Calculated properties

Crystal & Space group & Theory & Remark & Result \\
\hline
zinc-blende CdS & F-43m & HSEsol & - & unit cell volume (Z = 4) 196.9 Å³ \\
CdCuO4Zn2 & P3m1 & PBEsol & doubtful & unit cell volume (8 atoms) 101.2 Å³; volume per atom 12.66 Å³ \\
Mo5NiP2 & P4_2 & r²SCAN+rVV10 & - & unit cell volume 442.9 Å³; number of formula units Z 4 \\
ZrSnSeS2 & Pnma & r²SCAN+rVV10 & - & unit cell volume 496.8 Å³; number of atoms in the cell 20 \\
Br2F2KRb & I4mm & LDA & - & unit cell volume 279.4 Å³; number of atoms in the cell 12 \\
C6Nb5Ta2Ti & Amm2 & PET-OMAD-S (machine-learned potential) & - & unit cell volume (Z = 2) 340.4 Å³ \\
Mo2NiRu3 & P-6m2 & HSEsol & - & unit cell volume (6 atoms) 81.24 Å³ \\
B2BaO4 & R-3c & r2SCAN & - & unit cell volume (hexagonal axes, 126 atoms) 1793 Å³; volume per atom 14.23 Å³ \\
F18Li6Mn2Ti & P-3m1 & PBE+U & - & unit cell volume 293.2 Å³; number of formula units Z 1 \\
Cu2MoO4 & C2/c & r2SCAN & - & unit cell volume 391.0 Å³; number of formula units Z 4 \\
AsLiSr & P6_3/mmc & LDA & - & unit cell volume (6 atoms) 132.9 Å³ \\
Te-I & - & PBE+D3(BJ) & - & unit cell volume (3 atoms) 96.13 Å³; volume per atom 32.04 Å³ \\
Al3As4In3Sb2 & P3m1 & MACE-MPA-0 (machine-learned potential) & - & unit cell volume 342.6 Å³; number of atoms in the cell 12 \\
O8TiV3 & P2/m & PBEsol & - & unit cell volume (Z = 1) 118.1 Å³ \\
B3Mn3O12Si2 & Ia-3d & r²SCAN+U & - & unit cell volume 1298 Å³; number of formula units Z 8 \\
MnTi3 & Cmcm & r2SCAN & - & unit cell volume (16 atoms) 263.5 Å³ \\
CuAu-ordered InAlAs2 & P-4m2 & HSE06 & - & unit cell volume (4 atoms) 102.0 Å³ \\
PbSe4Sn2Zn & P2/m & PET-OMat-S (machine-learned potential) & - & unit cell volume 210.9 Å³; number of atoms in the cell 8; volume per atom 26.36 Å³ \\
CrNiSn & F-43m & PBEsol & not the ground state & unit cell volume 191.9 Å³; number of atoms in the cell 12; volume per atom 15.99 Å³ \\
In2MgSr & Fm-3m & SevenNet-0 (machine-learned potential) & - & unit cell volume (Z = 4) 455.3 Å³ \\
BiBr6CdCs & P312 & HSE06 & - & unit cell volume (Z = 1) 382.1 Å³ \\
H4I4PTl & I4_1/a & HSE06+D3 & - & unit cell volume (40 atoms) 1118 Å³ \\
C8H13N2O5P & Pc & r²SCAN+rVV10 & - & unit cell volume 509.8 Å³; number of formula units Z 2 \\
Pb4Nb3Se6 & P31m & r²SCAN+rVV10 & - & unit cell volume (Z = 1) 335.7 Å³ \\
Br4GaInZn & P2_1/m & r²SCAN+rVV10 & - & unit cell volume 426.9 Å³; number of formula units Z 2; volume per atom 30.49 Å³ \\
Ba2AgO & P21/c & r²SCAN+rVV10 & - & unit cell volume (16 atoms) 476.6 Å³ \\
Ge2NiPr & Cmcm & PET-OMat-S (machine-learned potential) & - & unit cell volume 304.6 Å³; number of formula units Z 4; volume per atom 19.04 Å³ \\
AuBrRb2 & P4/mmm & PET-OMat-S (machine-learned potential) & - & unit cell volume 148.8 Å³; number of atoms in the cell 4 \\
Ag3W & I4/mmm & SevenNet-l3i5 (machine-learned potential) & - & unit cell volume 139.6 Å³; number of atoms in the cell 8 \\
B4FeW & Immm & r2SCAN & doubtful & unit cell volume 101.9 Å³; number of atoms in the cell 12; volume per atom 8.495 Å³ \\
In2Al2As3Bi & Amm2 & PET-OMAD-S (machine-learned potential) & - & unit cell volume 440.1 Å³; number of atoms in the cell 16 \\
Bi2S3Sb2Se3 & Cm & PBE+D3(BJ) & - & unit cell volume (20 atoms) 516.7 Å³ \\